{"formula": "Y2Ir2Si", "sg": "C2/c", "xc": "DFT (r2SCAN)", "stiffness coefficient c11 [GPa]": 213, "stiffness coefficient c12 [GPa]": 111, "stiffness coefficient c13 [GPa]": 105, "stiffness coefficient c22 [GPa]": 169, "stiffness coefficient c23 [GPa]": 101, "stiffness coefficient c33 [GPa]": 177}
{"formula": "amorphous arsenic-antimony-tellurium-selenium (29 at.% As, 22 at.% Sb, 19 at.% Te and 30 at.% Se)", "xc": "r2SCAN+rVV10", "remark": "a learned potential made the glass", "dielectric constant (electronic part)": 13.5, "static dielectric constant": 24.6}
{"formula": "Rb3Ce2ScSe6", "sg": "C2/m", "xc": "r2SCAN+rVV10 shifted to the HSE06 gap", "index of refraction at 589 nm for light polarized perpendicular to the ab-plane": 2.08, "index of refraction for b-polarized light (589 nm)": 2.20, "refractive index at 589 nm for light polarized along a": 2.20}
{"formula": "MnPtSbO6", "sg": "C2/c", "xc": "r2SCAN+U", "energy above the hull (EAH) [meV/atom]": 86, "theoretical density [g/cm^3]": 7.79, "spin-orbit-corrected formation energy per atom [eV/atom]": -1.381}